Task: estimate the vdW-DF2 result for trigonal Ca(OH)₂ (P3̄m1, no. 164).
Answer: cell volume V 57.55 Å³ and number of atoms in the cell 5

Task: estimate the PBE+D3(BJ) result for GaSb (gallium antimonide).
Answer: unit cell volume 230.0 Å³ and number of formula units Z 4

Q: What does SevenNet-l3i5 (machine-learned potential) give for triclinic Co₃Nb₂O₈ (cobalt niobium oxide) (P1̄, no. 2)?
A: The conventional cell volume (Z = 1) is 148.9 Å³ and the volume per atom is 11.45 Å³.

Task: estimate the r2SCAN result for monoclinic Sn₇Ge₅C₂ (Cm, no. 8).
Answer: volume of the conventional unit cell 691.0 Å³, number of formula units Z 2 and volume per atom 24.68 Å³

Task: estimate the rigid-ion Morse (force field) result for CaO (calcium oxide).
Answer: unit cell volume 108.9 Å³ and number of atoms in the cell 8

Task: estimate the MACE-MPA-0+D3(BJ) (machine-learned potential) result for monoclinic Ga₃AlNAs₃ (Pm, no. 6).
Answer: unit-cell volume (8 atoms) 152.8 Å³

Q: What does r²SCAN+rVV10 give for trigonal SnGe₂O₆ (P3̄1m, no. 162)?
A: The unit cell volume (9 atoms) is 90.36 Å³.

Task: estimate the PBEsol result for monoclinic Mg₃Hf₂Ta₂S₈ (magnesium hafnium tantalum sulfide) (Cm, no. 8).
Answer: cell volume V 514.2 Å³ and number of atoms in the cell 30